Computed values

CsBr4Cl (I41/amd) / HSE06 / calculated Eg (direct): 2.37 eV / calculated Eg (with SOC): 2.33 eV
Sb2Te3 (diantimony tritelluride) (C2/m) / r²SCAN+rVV10 / K0: 22 GPa [observed: Sb2Te3 (R-3m): bulk modulus 44.8 GPa (single crystal)]